Crystal  Symmetry  Case  Functional  Remark  Result
orthorhombic CuCdPt$_2$O$_6$ (copper cadmium platinum oxide)  #65  temperature: 300  r2SCAN+rVV10  without scattering by spins  largest principal value of the r2SCAN BTE lattice thermal conductivity tensor at 300 K 51.98 W/(m·K); κ$_L$ (avg., isotopically pure, 300 K, r2SCAN-BTE) 35.86 W/(m·K); aa component of the lattice thermal conductivity tensor at 300 K (BTE with r2SCAN force constants) 29.19 W/(m·K); lattice contribution to the thermal conductivity along b at 300 K (Boltzmann transport, r2SCAN meta-GGA) 23.39 W/(m·K); c-axis phonon thermal conductivity κ$_{ph}$ at T = 300 K (Boltzmann transport equation, r²SCAN meta-GGA) 51.98 W/(m·K)
tetragonal Ag$_2$ZnGeTe$_4$  #82  -  r2SCAN+rVV10  -  largest principal value of the r2SCAN BTE lattice thermal conductivity tensor at 300 K 1.25 W/(m·K)